Task: estimate the r2SCAN meta-GGA result for orthorhombic ScFe₄B₂ (Cmmm, orthorhombic).
Answer: imaginary part of the dielectric constant due to interband transitions at 0.5 eV 69, imaginary part of the dielectric constant due to interband transitions at 0.75 eV 71, imaginary part of the dielectric constant due to interband transitions at 1 eV 44, imaginary part of the dielectric constant due to interband transitions at 1.25 eV 31, imaginary part of the dielectric constant due to interband transitions at 1.5 eV 25 and imaginary part of the dielectric constant due to interband transitions at 2 eV 18

Q: What does r2SCAN meta-GGA give for tetragonal Ta₅B₂As (I4/mcm, tetragonal)?
A: The imaginary part of the dielectric constant due to interband transitions at 3 eV is 16 and the imaginary part of the dielectric constant due to interband transitions at 5 eV is 12.

Q: What does r2SCAN meta-GGA give for tetragonal La₃Cu₂ (P4/mbm, tetragonal)?
A: The imaginary part of the dielectric constant due to interband transitions at 3 eV is 7.3 and the imaginary part of the dielectric constant due to interband transitions at 5 eV is 5.5.

Task: estimate the r2SCAN meta-GGA result for rhombohedral La₃Rh₂Ir₇ (R3̄m, rhombohedral).
Answer: imaginary part of the dielectric constant due to interband transitions at 0.5 eV 92, imaginary part of the dielectric constant due to interband transitions at 0.75 eV 52, imaginary part of the dielectric constant due to interband transitions at 1 eV 49, imaginary part of the dielectric constant due to interband transitions at 1.25 eV 49, imaginary part of the dielectric constant due to interband transitions at 1.5 eV 49 and imaginary part of the dielectric constant due to interband transitions at 2 eV 34

Task: estimate the r2SCAN meta-GGA result for monoclinic Cu₂Ge₂AsP₃ (C2, monoclinic).
Answer: imaginary part of the dielectric constant due to interband transitions at 0.5 eV 36, imaginary part of the dielectric constant due to interband transitions at 0.75 eV 20, imaginary part of the dielectric constant due to interband transitions at 1 eV 14, imaginary part of the dielectric constant due to interband transitions at 1.25 eV 8.7, imaginary part of the dielectric constant due to interband transitions at 1.5 eV 8.3 and imaginary part of the dielectric constant due to interband transitions at 2 eV 2.6

Task: estimate the r2SCAN meta-GGA result for hexagonal TaRuBe (P6̄2m, hexagonal).
Answer: imaginary part of the dielectric constant due to interband transitions at 0.5 eV 6.4, imaginary part of the dielectric constant due to interband transitions at 0.75 eV 6.5, imaginary part of the dielectric constant due to interband transitions at 1 eV 7.5, imaginary part of the dielectric constant due to interband transitions at 1.25 eV 17, imaginary part of the dielectric constant due to interband transitions at 1.5 eV 29 and imaginary part of the dielectric constant due to interband transitions at 2 eV 31

Q: What does r2SCAN meta-GGA give for orthorhombic Rh₅Ge₃ (Pbam, orthorhombic)?
A: The imaginary part of the dielectric constant due to interband transitions at 0.5 eV is 56, the imaginary part of the dielectric constant due to interband transitions at 0.75 eV is 44, the imaginary part of the dielectric constant due to interband transitions at 1 eV is 35, the imaginary part of the dielectric constant due to interband transitions at 1.25 eV is 33, the imaginary part of the dielectric constant due to interband transitions at 1.5 eV is 31 and the imaginary part of the dielectric constant due to interband transitions at 2 eV is 26.

Q: What does r2SCAN meta-GGA give for tetragonal TaCrIr₂ (P4/mmm, tetragonal)?
A: The imaginary part of the dielectric constant due to interband transitions at 3 eV is 28 and the imaginary part of the dielectric constant due to interband transitions at 5 eV is 13.

Q: What does r2SCAN meta-GGA give for Sc2NiPt2Cu (Ibam)?
A: The imaginary part of the dielectric constant due to interband transitions at 0.5 eV is 49, the imaginary part of the dielectric constant due to interband transitions at 0.75 eV is 64, the imaginary part of the dielectric constant due to interband transitions at 1 eV is 39, the imaginary part of the dielectric constant due to interband transitions at 1.25 eV is 30, the imaginary part of the dielectric constant due to interband transitions at 1.5 eV is 28 and the imaginary part of the dielectric constant due to interband transitions at 2 eV is 27.

Q: What does r2SCAN meta-GGA give for orthorhombic Hf₅Ru₆Sn (Immm, orthorhombic)?
A: The imaginary part of the dielectric constant due to interband transitions at 3 eV is 19 and the imaginary part of the dielectric constant due to interband transitions at 5 eV is 15.

Task: estimate the r2SCAN meta-GGA result for Ca2CuAu4Ge3 (P-4m2).
Answer: imaginary part of the dielectric constant due to interband transitions at 0.5 eV 74, imaginary part of the dielectric constant due to interband transitions at 0.75 eV 33, imaginary part of the dielectric constant due to interband transitions at 1 eV 21, imaginary part of the dielectric constant due to interband transitions at 1.25 eV 16, imaginary part of the dielectric constant due to interband transitions at 1.5 eV 16 and imaginary part of the dielectric constant due to interband transitions at 2 eV 14

Task: estimate the r2SCAN meta-GGA result for tetragonal Sr₂Pd₃AgSn₄ (P4̄m2, tetragonal).
Answer: imaginary part of the dielectric constant due to interband transitions at 3 eV 4.5 and imaginary part of the dielectric constant due to interband transitions at 5 eV 6.1

Q: What does r2SCAN meta-GGA give for tetragonal HfSnSb (P4/nmm, tetragonal)?
A: The imaginary part of the dielectric constant due to interband transitions at 0.5 eV is 21, the imaginary part of the dielectric constant due to interband transitions at 0.75 eV is 20, the imaginary part of the dielectric constant due to interband transitions at 1 eV is 20, the imaginary part of the dielectric constant due to interband transitions at 1.25 eV is 14, the imaginary part of the dielectric constant due to interband transitions at 1.5 eV is 13 and the imaginary part of the dielectric constant due to interband transitions at 2 eV is 16.

Task: estimate the r2SCAN meta-GGA result for Ta4Nb5Pt2 (C2/m).
Answer: imaginary part of the dielectric constant due to interband transitions at 3 eV 16 and imaginary part of the dielectric constant due to interband transitions at 5 eV 15

Q: What does r2SCAN meta-GGA give for Y2Pt7Al12 (P-6)?
A: The imaginary part of the dielectric constant due to interband transitions at 0.5 eV is 47, the imaginary part of the dielectric constant due to interband transitions at 0.75 eV is 60, the imaginary part of the dielectric constant due to interband transitions at 1 eV is 49, the imaginary part of the dielectric constant due to interband transitions at 1.25 eV is 32, the imaginary part of the dielectric constant due to interband transitions at 1.5 eV is 24 and the imaginary part of the dielectric constant due to interband transitions at 2 eV is 18.

Task: estimate the r2SCAN meta-GGA result for orthorhombic LaTa₂N₄ (Cmcm, orthorhombic).
Answer: imaginary part of the dielectric constant due to interband transitions at 0.5 eV 1.0, imaginary part of the dielectric constant due to interband transitions at 0.75 eV 1.6, imaginary part of the dielectric constant due to interband transitions at 1 eV 1.6, imaginary part of the dielectric constant due to interband transitions at 1.25 eV 6.0, imaginary part of the dielectric constant due to interband transitions at 1.5 eV 9.2 and imaginary part of the dielectric constant due to interband transitions at 2 eV 6.8